NH4BeF3 [P21/c] by r2SCAN+D3 → unit cell volume 292.3 Å³, number of atoms in the cell 36, volume per atom 8.120 Å³
SrNbSbO6 [P312, no. 149] by WC → unit cell volume (9 atoms) 129.7 Å³
CuPt-ordered In2SbAs [R3m, no. 160] by PET-OMat-S (machine-learned potential) → volume of the unit cell (hexagonal axes) 397.0 Å³, number of atoms in the cell 12
RbAu2TaSe4 [Ama2, no. 40] by DFT-PBE → volume of the unit cell 1010 Å³, number of formula units Z 4, volume per atom 31.56 Å³
BaSrNiF6 [P3m1, no. 156] by DFT-PBEsol → unit cell volume 119.3 Å³, number of formula units Z 1
Ti3Ru [Cmcm, no. 63] by BEEF-vdW → cell volume V (Z = 4) 251.8 Å³, volume per atom 15.73 Å³
RhCuSe4 [P2/m, no. 10] by PET-OMat-S (machine-learned potential) → conventional cell volume 124.5 Å³, number of formula units Z 1
Mg3Pd2In4 [C2/m, no. 12] by DFT-r2SCAN → unit cell volume (Z = 2) 381.4 Å³, volume per atom 21.19 Å³
CdPbP2 [P-4m2, no. 115] by SevenNet-l3i5 (machine-learned potential) → unit cell volume (4 atoms) 113.7 Å³, volume per atom 28.44 Å³
Y3InC [Pm-3m, no. 221] by DFT-r2SCAN → cell volume 119.0 Å³, number of atoms in the cell 5
K2LaNdO4 [I-4m2, no. 119] by DFT-PBEsol → cell volume (16 atoms) 275.6 Å³, volume per atom 17.22 Å³
ScTaN [P6_3mc, no. 186] by DFT-r2SCAN → volume of the unit cell (6 atoms) 85.02 Å³, volume per atom 14.17 Å³
YSn2 [Cmcm, no. 63] by DFT-r2SCAN → conventional cell volume 316.6 Å³, number of atoms in the cell 12
Ga2GeBr6Cl2 [P-3, no. 147] by r2SCAN+rVV10 → unit cell volume 355.6 Å³, number of atoms in the cell 11
Li2Ge4O9 [Pca21] by DFT-PBEsol → cell volume 689.2 Å³, number of formula units Z 4, volume per atom 11.49 Å³
B2 MgSc [Pm-3m, no. 221] by optB88-vdW → unit cell volume (2 atoms) 45.57 Å³